First-principles data

Crystal, Symmetry, Functional, Calculated energy gap [eV]
K3Ag3Bi2, R-3m, hybrid DFT (HSE06), 1.48